Calculated properties

1. glassy C37N31Si32 (mass density 2.604 g cm⁻³): r²SCAN+rVV10 (remark: a learned potential made the glass) 300 K min. thermal conductivity (Cahill-Pohl) 1.6 W/(m K), Cahill-Pohl minimum thermal conductivity at high temperature 2.4 W/(m K), longitudinal wave velocity 9.88 km/s, transverse elastic wave velocity 5.80 km/s
2. rhombohedral Al6C3N2 (R-3m, rhombohedral): r2SCAN Al 3p PDOS at EF (states/eV/Al atom) 0.016, C 2p PDOS at EF (states/eV/C atom) 0.12, N 2p PDOS at EF (states/eV/N atom) 0.005
3. rhombohedral Cu2LaSi (R-3m, rhombohedral): r2SCAN interband ε2 at 0.5 eV 47, interband ε2 at 0.75 eV 40, interband ε2 at 1 eV 27, interband ε2 at 1.25 eV 16, interband ε2 at 1.5 eV 15, interband ε2 at 2 eV 15
4. Pt2GeSi (Pmc21), neutral Si vacancy (site 1 of 2), 32-atom cell: r2SCAN density of electronic states g(E) within roughly 0.4 eV on either side of the Fermi level 0.241 states/eV per atom
5. Ba3ZrOs2O9 (P63/mmc): r2SCAN Ba 5d PDOS at EF (states/eV/Ba atom) 0.077, Zr 4d PDOS at EF (states/eV/Zr atom) 0.11, Os 5d PDOS at EF (states/eV/Os atom) 2.16, O 2p PDOS at EF (states/eV/O atom) 0.21
6. orthorhombic barium aluminum oxide (Pnma, orthorhombic): HSE06 calculated band-gap energy 4.38 eV [expt.: BaAl2O4 (P63): band gap 5.8 eV (approximate)]
7. MgHg2Te3 (Cc): AMSET without the carriers' screening of phonons (r²SCAN's bands fitted to HSE06's, with spin-orbit coupling) fraction of electron scattering due to polar phonons in the pure crystal at 900 K 96 %, n-type power factor anisotropy at 900 K (AMSET, best-axis peak over worst-axis value at the same doping) 1.0, AMSET-calculated best-axis power factor (PF) at 900 K, maximized over electron concentration 3.8 μW/(cm K²), σ (AMSET, ne = 10¹⁹ cm⁻³, T = 900 K) 165 S/cm, AMSET carrier mobility at an n-type doping level of 10¹⁹ cm⁻³ and T = 900 K 103 cm²/Vs
8. monoclinic Mg3Ni2Si4 (C2/m, monoclinic): r2SCAN elastic constant C11 137 GPa, elastic constant C12 86.5 GPa, elastic constant C13 71.6 GPa, elastic constant C22 155 GPa, elastic constant C23 83.9 GPa, elastic constant C33 131 GPa